Calculated properties

r²SCAN+D3(BJ) gives a nanosheet of PdS4Sn [P2/m, No. 10] (2 layers) an energy of cleavage of 0.38 J m-2.
rVV10 gives a nanosheet of GeO [Pca2_1, No. 29] (1 layer) an energy of cleavage of 0.37 J m-2.
r²SCAN+D3(BJ) predicts that a sheet of SnTeS4 [P2/m] (1 layer) has an energy of cleavage of 0.29 J m-2.
r²SCAN+D4 gives a sheet of B2S2O9 [C2] (1 layer) an energy of cleavage of 0.20 J m-2.
rVV10 predicts that a sheet of SnTiNb2S8 [C2] (2 layers) has an energy of cleavage of 0.39 J m-2.
r²SCAN+D3(BJ) gives a nanosheet of Mo2NbS5Se [Cm, No. 8] (2 layers) an energy of cleavage of 0.50 J m-2.
r²SCAN+D3(BJ) gives a nanosheet of S4Se2Sn3 [C2/m, No. 12] (1 layer) an energy of cleavage of 0.28 J m-2.
r²SCAN+D3(BJ)-ATM gives a nanosheet of OSSb2Se [C2/m, No. 12] (2 layers) an energy of cleavage of 0.37 J m-2.
r²SCAN+D3(BJ) gives a nanosheet of S4SbV [C2/m, No. 12] (2 layers) an energy of cleavage of 0.35 J m-2.
rVV10 gives a sheet of MoVS3Se [Cm] (2 layers) an energy of cleavage of 0.51 J m-2.
rev-vdW-DF2 predicts that a sheet of GeS [P63mc] (3 layers) has an energy of cleavage of 0.49 J m-2.
r²SCAN+rVV10 predicts that a sheet of SnInS2Br [P21/m] (2 layers) has an energy of cleavage of 0.33 J m-2.
PET-MAD-S 1.6+D3(BJ) (machine-learned potential) gives a nanosheet of S4Se2SnW2 [Cm, No. 8] (2 layers) an energy of cleavage of 0.43 J m-2.
r²SCAN+D3(BJ) gives a nanosheet of Bi2SbScTe6 [Pm, No. 6] (2 layers) an energy of cleavage of 0.33 J m-2.
r²SCAN+D3(BJ) gives a nanosheet of I2S2Ti [C2/m, No. 12] (1 layer) an energy of cleavage of 0.22 J m-2.
rev-vdW-DF2 predicts that a nanosheet of BiClTe [P6_3mc, No. 186] (3 layers) has an energy of cleavage of 0.35 J m-2.
rVV10 gives a nanosheet of Bi2I2SSe [Pm, No. 6] (2 layers) an energy of cleavage of 0.29 J m-2.
r²SCAN+D3(BJ) gives a nanosheet of SSeW [Pnma, No. 62] (2 layers) an energy of cleavage of 0.47 J m-2.
r²SCAN+D3(BJ) predicts that a nanosheet of Bi2Po3 [R-3m, No. 166] (2 layers) has an energy of cleavage of 0.41 J m-2.
r²SCAN+D3(BJ) predicts that a nanosheet of I6Mg2V [C2/m, No. 12] (1 layer) has an energy of cleavage of 0.20 J m-2.
rVV10 predicts that a sheet of CdPSe2S [C2/m] (2 layers) has an energy of cleavage of 0.35 J m-2.
HSE06+D3 gives a nanosheet of Br2PtSe2 [C2/m, No. 12] (3 layers) an energy of cleavage of 0.22 J m-2.
r²SCAN+rVV10 gives a nanosheet of BiNiZr [Cmcm, No. 63] (1 layer) an energy of cleavage of 0.53 J m-2.
r²SCAN+D3(BJ) predicts that a nanosheet of S4SnZr [Pmc2_1, No. 26] (2 layers) has an energy of cleavage of 0.32 J m-2.